Task: estimate the HSE06 result for CaCrF6 [R-3].
Answer: ΔE_f -3.20 eV atom⁻¹

Task: estimate the PBEsol result for Br incorporated on the O sublattice (Br(O)) (site 2 of 3) in Ruddlesden–Popper Sr3V2O7 (1-in-28 replacement) (remark: doubtful).
Answer: energy of substitution 3.28 eV

Task: estimate the r2SCAN result for AlCr3VS8 [R3m, no. 160] (T/K = 300).
Answer: cutoff frequency for 50% of the phonon heat transport in 100 nm grains 74 cm-1 and cutoff frequency for 90% of the phonon heat transport in 100 nm grains 168 cm-1

Q: What does r²SCAN+rVV10 give for CsErS2 [P63/mmc] (remark: 4f levels left out)?
A: The rate of change of the band gap with pressure is -38.7 meV/GPa, the theoretical volume deformation potential of the band gap a_V is 1.91 eV and the bulk modulus is 49.4 GPa.

Task: estimate the HSE06 result for Li incorporated on the Ca sublattice (Li(Ca)) in Ca2Zr3O8 [C2/m, no. 12] (remark: further charges may be stable).
Answer: (0/+) level relative to the valence band maximum 0.30 eV, (0/+) level's depth below the conduction band minimum 5.09 eV, (-/0) level relative to the valence band maximum 0.88 eV and (-/0) level's depth below the conduction band minimum 4.51 eV

Task: estimate the r2SCAN result for the 193Ir Mössbauer spectrum of Cr3CoIr4 [I4/mmm, no. 139].
Answer: Ir Mössbauer isomer shift with respect to iridium metal 1.08 mm/s

Q: What does r2SCAN give for MnTl3 [P4_2/mnm, no. 136]?
A: The bulk modulus is 36 GPa.

Task: estimate the r2SCAN result for CaNpO2(SeO3)2 [P-1, no. 2].
Answer: E above hull 0.0 meV atom⁻¹, cohesive energy per atom 4.93 eV atom⁻¹, mass per unit volume 5.10 g/cm3 and formation energy per atom including spin-orbit coupling -2.086 eV atom⁻¹

Task: estimate the r2SCAN result for HZO [P-1, no. 2].
Answer: bulk-to-shear modulus ratio 2.03, longitudinal speed of sound 6.43 km/s, v_t 3.51 km/s, Debye-averaged speed of sound 3.91 km/s, Debye temperature 514 K and minimum lattice thermal conductivity 1.5 W/mK

Q: What does r2SCAN give for HoIn [Pm-3m, no. 221]?
A: The unscreened free-carrier plasma energy ħω_p is 4.14 eV, the energy of the lowest-lying plasmon is 12.80 eV, the negative of the ratio of the real to the imaginary part of the permittivity at 633 nm is 0.17, the opaque-surface solar absorptance α_sol is 39 %, the daylight transmission at 10 nm thickness is 18 % and the average imaginary part of the interband relative permittivity (800–2500 nm) is 29.

Task: estimate the r²SCAN + spin-orbit coupling result for mobile electrons in Ga3AlN4 [P-43m, no. 215].
Answer: Seebeck coefficient S at T = 300 K and doping concentration 1e+18 cm⁻³ -302 uV/K, Seebeck coefficient S at T = 300 K and doping concentration 1e+19 cm⁻³ -128 uV/K and Seebeck coefficient S at T = 300 K and doping concentration 1e+20 cm⁻³ -34 uV/K

Task: estimate the r2SCAN result for a FePd5(100) slab [Cmmm, no. 65].
Answer: surface formation energy 1.80 J m⁻²

Q: What does r2SCAN give for CuAu-ordered Ga2AsP?
A: The square root of the c-axis mean-square displacement (MSD) of Ga at 298 K is 0.087 angstrom, the rms displacement of Ga perpendicular to c at 298 K is 0.087 angstrom, the square root of the c-axis mean-square displacement (MSD) of As at 298 K is 0.080 angstrom, the rms displacement of As perpendicular to c at 298 K is 0.081 angstrom, the square root of the c-axis mean-square displacement (MSD) of P at 298 K is 0.081 angstrom and the rms displacement of P perpendicular to c at 298 K is 0.081 angstrom.

Task: estimate the r²SCAN+rVV10 with HSE06 band edges result for P42/mnm MgF2(101) on Pnma NdBO3(011) (remark: 4f levels left out).
Answer: hole barrier from MgF2 into NdBO3 -2.51 eV and electron barrier from NdBO3 into MgF2 0.694 eV

Task: estimate the HSE06 result for Tl3AgH4 [Imm2, no. 44] (remark: doubtful).
Answer: hole conductivity effective mass (directional harmonic mean) 0.371 m_0

Task: estimate the r2SCAN result for Pb2CuNpS5 [Cmc21].
Answer: cell volume per atom 23.6 Å³/atom

Q: What does r²SCAN shifted to the HSE06 gap give for RbNdW2O8 [C2/c, no. 15]?
A: The principal refractive index at 589 nm (axis inclined 59° to c) is 2.06, the refractive index at 589 nm in a direction 19° from the a axis is 2.10 and the refractive index at 589 nm for light polarized along b is 2.10.

Task: estimate the r²SCAN+rVV10 result for CaY5Te6 [C2/m, no. 12].
Answer: real part of the dielectric function at 633 nm -0.76 and imaginary part of the dielectric function at 633 nm 2.5

Task: estimate the r²SCAN with HSE06 band edges result for O incorporated on the F sublattice (O(F)) in silver hexafluorotitanate [P4_2/mnm, no. 136] (Wyckoff position 8j (0.32, 0.32, 0.37)) (remark: further charges may be stable).
Answer: no. of unpaired e⁻ (charge 0) 1 and no. of unpaired e⁻ (charge -1) 0.00

Q: What does r2SCAN give for NaAcTc2O8 [I-4, no. 82]?
A: The average QTAIM atomic volume of Na is 8.9 Å3, the average QTAIM atomic volume of Ac is 20.7 Å3, the average QTAIM atomic volume of Tc is 11.0 Å3 and the average QTAIM atomic volume of O is 15.4 Å3.

Task: estimate the GW (G0W0 from r²SCAN) result for Ag2MgSiSe3S [Cm].
Answer: theoretical bandgap 2.20 eV

Task: estimate the r2SCAN result for ErTaO4 [C2/c].
Answer: Er 5d PDOS per atom integrated over occupied states 1.1, Er 5d-band center vs. VBM (occupied states) -2.97 eV, Ta 5d PDOS per atom integrated over occupied states 2.4, Ta 5d-band center vs. VBM (occupied states) -3.50 eV, O 2p PDOS per atom integrated over occupied states 4.9 and O 2p-band center vs. VBM (occupied states) -2.21 eV

Q: What does r²SCAN+rVV10 with HSE06 band edges give for I-42m V3S(100) on F-43m InAs(110) (remark: this method failed a lab check: a barrier's change between two metals on one substrate)?
A: The n-type barrier height is -0.28 eV and the p-type barrier height is 0.57 eV.

Q: What does r²SCAN+U give for AgPdCrO4 [Imma]?
A: The Neel temperature is 39 K, the magnetic transition temperature (MFA) is 55 K, the paramagnetic Curie temperature θ_p is -46 K, the width of the magnon spectrum is 11 meV, the highest magnon speed is 5.5 km/s and the minimum spin-wave velocity is 3.6 km/s.

Q: What does r²SCAN+rVV10 give for Cs3Y2USe6 [C2/m, no. 12]?
A: The average electron effective mass is 0.50 m_0.

Task: estimate the r2SCAN result for ScNi4Si3 [Pmmn, no. 59].
Answer: net magnetic moment μ 0.00 Bohr magnetons per atom

Q: What does HSE06 give for HfNiBi [F-43m] (+3% biaxial strain in the (110) plane, other dimensions held)?
A: The lowest zone-center optical phonon frequency (negative if imaginary) is 117.1 cm-1.

Experiment gives FeVO4 (phase I, P-1) a band gap of 2.1 eV.
Q: What does PBEsol+DMFT at 600 K with no U on the anions give for FeVO4 [Cmcm]?
A: The threshold energy hν for an absorption coefficient of 5 per μm (insulator, DMFT) is 2.4 eV, the DMFT absorption coefficient at 633 nm is 0.0 per μm, the DMFT reflectance at 633 nm is 18 %, the E_g (paramagnetic, DMFT optics) is 2.3 eV and the solar absorptance α_s of a 200 nm thick film (DMFT) is 20 %.

Q: What does r²SCAN+U+rVV10 give for NiRh2F12 [P-1, no. 2]?
A: The shortest Rh–F bond length is 1.80 angstrom and the shortest Ni–F bond length is 1.97 angstrom.

In the lab, unstrained ZrSi (B27, Pnma) shows a band gap of 0 eV (metallic, no gap).
Q: What does r2SCAN give for CrB-type zirconium monosilicide (uniaxial strain ε = +2.25% along [100])?
A: The theoretical bandgap is 0.00 eV.

Q: What does HSE06 give for YSc3C2Te2 [P3m1, no. 156]?
A: The theoretical bandgap is 0.00 eV.

Q: What does HISS+SOC give for Ba2Rh [P-3m1, no. 164]?
A: The lowest zone-center optical phonon frequency (negative if imaginary) is 30.74 cm-1.